cubic V$_6$FeGe in Pm-3
functional: r2SCAN
V$_{zz}$(V): -3.81 ×10²¹ V/m²
V quadrupolar asymmetry parameter η$_Q$: 0.51
size of the V NMR quadrupolar coupling C$_Q$: 4.79 MHz
position of the highest-frequency peak in the vanadium NQR spectrum: 0.999 MHz
V$_{zz}$(Fe): 0.00 ×10²¹ V/m²
V$_{zz}$(Ge): 0.00 ×10²¹ V/m²

L12 Pd$_3$Au
functional: r2SCAN
remark: the magnetic order is undecided
maximum on-site magnetic moment: 0.25 μ_B
net magnetization: 0.14 T
absolute DOS spin polarization at E$_F$: 34 %
energy by which FM order is favored over the best competing order: 3 meV per magnetic atom

Cu3Ag2Al2 in C2/m
functional: r2SCAN
mean Cu Bader volume: 13.9 Å³
mean Ag Bader volume: 18.6 Å³
mean Al Bader volume: 9.3 Å³

P11H3 in Cm
functional: r2SCAN+rVV10
average Bader charge of P: 0.13 e
average Bader charge of H: -0.46 e

ThNiSn(110) on top of boron arsenide (110)
functional: r2SCAN+rVV10
W$_{sep}$: 2.05 J/m^2
shortest nearest-neighbor distance across the interface: 2.34 Å
interface dipole barrier: -1.46 eV

monoclinic K$_3$NaV$_2$Cl$_9$ in C2/m
functional: r2SCAN+U+rVV10
conduction-band density-of-states effective mass: 8.4 m₀
effective conduction band density of states (300 K): 6.1e+20 cm^-3
energy separation to the next conduction band of the same spin: 2.01 eV
effective hole mass: 8.5 m₀
m$_{dh}$*: 7.5 m₀
effective density of states in the valence band at room temperature: 5.2e+20 cm^-3

Zr3AuO in Cmcm
functional: r2SCAN
magnetic moment per atom: 0.0 Bohr magnetons per atom

Sr3MnFeO7 in I4mm
functional: r2SCAN+U shifted to the HSE06 gap
n(0): 3.48
clamped-ion dielectric permittivity ε(∞): 12.1
real refractive index (589 nm): 2.28
static electronic birefringence: 1.200
Δn(589 nm): 1.012
direct absorption onset at α = 1 μm⁻¹: 0.84 eV